Calculated properties

1. Pd7InBi2P2 in I4/mmm, tetragonal: r²SCAN first-neighbor distance r(Pd–P) 2.31 Å, first-neighbor distance r(Pd–In) 2.79 Å, first-neighbor distance r(Pd–Bi) 2.85 Å
2. Cd3SSe2 in P3m1, trigonal: LDA V/N 26.3 Å³ per atom
3. DyIrIn in P-62m: r²SCAN (remark: metallic, and in good metals electrons carry most of the heat) bulk/shear modulus ratio 3.21, longitudinal sound velocity 3.74 km s⁻¹, transverse acoustic velocity 1.75 km s⁻¹, Debye sound velocity vD 1.97 km s⁻¹, TD 213 K, minimum phonon thermal conductivity 0.53 W/(m K)
4. La2MoO6 in I-42m, tetragonal: r²SCAN hole polaron coupling constant (Froehlich alpha) 5.67, average energy of the polar longitudinal-optic modes 51 meV
5. Ho2OsGe2 in C2/m, monoclinic: r²SCAN ħω_max 34 meV
6. thiourea (CH4N2S) in Pnma: r2SCAN+rVV10 convex hull distance ΔE_hull 20 meV per atom, cohesion energy 3.97 eV/atom, mass per unit volume 1.53 g/cm3
7. ScMgPd in P-62m, hexagonal: r²SCAN electron occupation of the 3d subshell per scandium atom 1.8, occupied Sc 3d band centre relative to EF -1.84 eV, electron occupation of the 4d subshell per palladium atom 9.5, occupied Pd 4d band centre relative to EF -3.61 eV
8. Ag3Cd2BiO6 in C2/m, monoclinic, biaxial ε∥ = -1%, (010) plane: r²SCAN lowest optical phonon frequency at Γ (imaginary shown as negative) 36.13 cm⁻¹
9. Ba4PuRu3O12 in R-3m: r²SCAN N(EF) with SOC 0.19 per eV per atom
10. Zr2Ni9Zn in P4/mmm, tetragonal: r²SCAN bulk resistivity times mean free path along the axis where the product is largest 35.9 ×10⁻¹⁶ Ω m², spin polarization P of the electric current -3 %
11. MnTi2F9 in C2/m, monoclinic: r2SCAN+U (remark: has imaginary modes; without LO-TO splitting) highest phonon wavenumber at q = 0 (without LO–TO splitting) 686 cm⁻¹
12. BaSrMnSe3(100) slab in Pnma, orthorhombic, top layer Sr, then Se, Ba, Se, Mn and Se: r2SCAN+rVV10 Δz of surface Sr (positive away from the slab center) -0.49 Å
13. TaMo6 in R-3m, rhombohedral, biaxial ε∥ = +1%, (0001) plane: MACE-MPA-0 (machine-learned potential) (remark: without LO-TO splitting) highest phonon wavenumber at q = 0 (without LO–TO splitting) 224 cm⁻¹
14. ZrNbP2 in R3m, rhombohedral: MACE-MPA-0 (machine-learned potential) stiffness matrix element C44 99.01 GPa, VRH Poisson's ratio 0.231, longitudinal wave speed cL in a polycrystal 5.850 km s⁻¹, transverse wave speed cT in a polycrystalline solid 3.461 km s⁻¹, θD^el 443.6 K
15. amorphous Ga75Ge25 oxide: r2SCAN+rVV10 (remark: a learned potential made the glass) electronic contribution to the dielectric constant 3.42, εs 10.9
16. beta1-K2ThF6, 300 K: r²SCAN κL 1.7 W/(m K), κL (isotopically pure) 1.7 W/(m K), κL at 100 nm grain size 1.5 W/(m K), lattice thermal diffusivity 0.73 mm²/s, isochoric heat capacity Cv 2.36 MJ/(m³ K), anharmonic linewidth/frequency (heat-capacity-weighted, %) 5.3
17. Sn5S2SeTe2 in R-3m, rhombohedral, biaxial ε∥ = +0.8%, (0001) plane: r²SCAN E(ε) − E(0) 0.870 meV per atom, mean biaxial stress (tension positive) 0.632 GPa
18. La6Bi5Te(10-1) slab in C2/m, monoclinic, top layer La6Bi5Te, then La6Bi5Te: r2SCAN+rVV10 surface energy γ 0.64 J/m^2
19. Y3MgFe8 in R3m, rhombohedral: r²SCAN ħω_p 2.89 eV, rms band velocity at the Fermi level 2.86 ×10⁵ m/s, ρ0 × λ 22.6 ×10⁻¹⁶ Ω m², smallest principal plasma frequency 2.85 eV, maximum Drude plasma frequency 2.96 eV, ρ × λ (best axis) 18.5 ×10⁻¹⁶ Ω m²
20. Tl4Ru2OCl10 in I4/mmm, tetragonal: r2SCAN+rVV10 effective mass of electrons 17.00 m₀
21. Li6CaCeO6 in P-31c, trigonal: r²SCAN Vzz(Li) 0.132 ×10²¹ V/m², asymmetry parameter of the electric field gradient at Li 0.78, absolute value of the nuclear quadrupole coupling constant of lithium 0.128 MHz, max. NQR freq. (Li) 0.070 MHz, Vzz(Ca) -1.08 ×10²¹ V/m², asymmetry parameter of the electric field gradient at Ca 0.00
22. Ca2YCu2 in P4/mbm, tetragonal, neutral oxygen interstitial (O_i), supercell size: 30 atoms: r²SCAN density of states within about 0.4 eV of the Fermi energy 0.643 states/eV per atom
23. Rb2Sb2SSe3 in P1, triclinic: GGA-PBEsol bulk modulus 14 GPa
24. Ca2MgIn8 in P4/mmm: r²SCAN small-sphere absorption in water over the 400–700 nm range 11 μm²/μm³, small-sphere absorption in water over the 700–1350 nm range 2.0 μm²/μm³
25. Mn3Sb(PO4)4 in Cm, monoclinic: r2SCAN+U Fermi-level density of states 0.12 per eV per atom
26. Fm-3m Al (100)/P2_12_12_1 BaGeO3 (001) stack: r2SCAN+rVV10 with HSE06 band edges (remark: this method failed a lab check: a barrier's change between two metals on one substrate) electron barrier height 0.626 eV, hole barrier height 4.88 eV
27. LiAlHf2O6 in Pmm2, orthorhombic: r²SCAN (remark: doubtful) hole conductivity effective mass (directional harmonic mean) 1.799 m₀
28. CaMg5Bi4 in P-3m1, trigonal: r2SCAN + SOC (remark: The undoped crystal's own electrons and holes change the coefficient by 10 μV/K or more up to 10¹⁹ per cm³ at 300 K, up to 10²⁰ at 600 K and up to 10²⁰ at 900 K, and the second set's often at heavier doping and lower temperature too. Those values, of which some even have their sign reversed, hang on the gap, and on giving electrons and holes the same relaxation time. r2SCAN usually makes a gap too narrow. HSE06 gives these bands no gap) σ/τ (undoped, 300 K) 1.1 ×10¹⁸ per Ω m s, σ/τ (undoped, 600 K) 3.7 ×10¹⁸ per Ω m s, σ/τ (undoped, 900 K) 7.0 ×10¹⁸ per Ω m s
29. Hf2Co6C in Fm-3m, spins alternating (111) planes: GGA-PBEsol magnetization M 0.00 μB per atom
30. panichiite (ammonium hexachlorostannate(IV)): r2SCAN+rVV10 convex hull distance ΔE_hull 15 meV per atom, cohesion energy 3.21 eV/atom, mass per unit volume 2.40 g/cm3, heat of formation with spin-orbit effects included -0.883 eV/atom [experiment: density 2.4 g/cm³ (cubic, single crystal, 292 K), formation enthalpy -1237 kJ/mol, or -0.7542 eV/atom (single crystal, 298 K)]
31. barium digermanate (BaGe2O5) in P-1, triclinic: r2SCAN+D3(BJ) (remark: doubtful: it includes the strain energy of another functional's geometry) formation energy per atom -2.23 eV/atom
32. C18H14CuN8O8S2 in P-1, triclinic: HSE computed lowest direct bandgap 2.75 eV